Calculated properties

compound & symmetry & theory & result \\
\hline
YbCdSn & P-62m, no. 189 & r²SCAN & unit cell volume 231.5 Å³; number of atoms in the cell 9; volume per atom 25.72 Å³ \\
FrCs$_{3}$H$_{4}$O$_{4}$ & P1, no. 1 & PET-MAD-S 1.6 (machine-learned potential) & unit cell volume (Z = 1) 226.2 Å³ \\
MgAt$_{2}$ & P4$_{2}$/nmc, no. 137 & optB86b-vdW & unit cell volume (Z = 2) 259.0 Å³ \\
Tl23CuMg4Cl32 & Cmmm & HSEsol & unit cell volume (Z = 2) 3905 Å³; volume per atom 32.54 Å³ \\
CsLiSO$_{3}$·2H$_{2}$O & Cm, no. 8 & r²SCAN & unit cell volume 304.3 Å³; number of atoms in the cell 24 \\
Cd$_{2}$InGaGe$_{2}$N$_{6}$ & I-42d, no. 122 & r²SCAN & unit cell volume 630.2 Å³; number of formula units Z 4 \\
LaNi$_{2}$Ge$_{2}$ & I4/mmm, no. 139 & DFT-LDA & unit cell volume 164.1 Å³; number of formula units Z 2 \\
CsAlTe$_{2}$ & C2/c, no. 15 & r²SCAN & unit cell volume (Z = 4) 674.1 Å³ \\
PbZrO4 & I41/a & r²SCAN & unit cell volume 292.1 Å³; number of atoms in the cell 24 \\
Heusler Ru$_{2}$HfSn & - & AM05 & unit cell volume 259.5 Å³; number of formula units Z 4 \\
PbFCl-type lanthanum oxyiodide & - & LAK & unit cell volume 168.9 Å³; number of formula units Z 2 \\
Cr2(SO4)3 & R-3 & BLYP & unit cell volume (hexagonal axes, 102 atoms) 1356 Å³; volume per atom 13.29 Å³ \\